{"compound": "B1 CaPo", "method": "a model fitted to full electron-phonon transport (PBEsol, on bands fitted to HSE06's, with spin-orbit coupling)", "optimal orientation-averaged p-type S²σ from a model fitted to full e-ph matrix elements [μW/(cm K²)]": 7.0}